Calculated properties

* AgSiF5 (C2/c), (110) face, outermost layer Ag, subsurface F, from the bulk band edges: r²SCAN surface ionization potential 7.53 eV
* IrBaF6 (R-3), (10-10) face, outermost layer F, subsurface a half layer of F and F, from the bulk band edges: r²SCAN surface ionization potential 6.79 eV
* UNa2O4 (Pbam), (110) face, outermost layer Na, subsurface O, from the bulk band edges: HSE06 surface ionization potential 5.85 eV
* Hg3MgSeTe3 (R3m), (11-20) face, film thickness 4.5 Å: GGA-PBEsol surface ionization potential 5.29 eV
* HgVO3 (P-1), (01-2) surface: r²SCAN surface ionization potential 6.71 eV
* Ba5Bi2O10 (Cc), (001) surface, ending in half a plane of O over Ba and 2 O, from the bulk band edges: HSE06 surface ionization potential 3.79 eV
* AgCuIn2S4 (I-4), (110) surface, ending in S over AgIn, from the bulk band edges: r²SCAN surface ionization potential 5.42 eV
* CoBa2F6 (I4/mmm), (001) face, outermost layer F, subsurface Ba, from the bulk band edges: r2SCAN+U surface ionization potential 5.51 eV
* CaBa5Te6 (C2/m), (010) face, outermost layer 2 Ba, subsurface 2 Te, from the bulk band edges: r2SCAN+rVV10 surface ionization potential 4.34 eV
* KAsF6 (R-3), (14-50) face, outermost layer F, subsurface F, F and KAs, from the bulk band edges: HSE06 surface ionization potential 11.46 eV
* PtOF2 (Pca21), (010) surface, ending in F over F and Pt, from the bulk band edges: HSE06 surface ionization potential 10.46 eV
* ZnGeF6 (R-3), (0001) face, outermost layer a half layer of Zn, subsurface 3 F, from the bulk band edges: r²SCAN surface ionization potential 10.97 eV
* WRb2F4Cl2 (C2/m), (010) face, film thickness 6.2 Å: r2SCAN+SOC surface ionization potential 2.81 eV
* AlGaAg2O4 (P-3m1), (10-10) face: r²SCAN surface ionization potential 5.48 eV
* Ba2SeTe (R-3m), (11-20) surface, 4.8 Å film: GGA-PBEsol surface ionization potential 4.33 eV
* TiO5S (C2/c), (001) face, outermost layer O, subsurface Ti, from the bulk band edges: HSE06 surface ionization potential 10.20 eV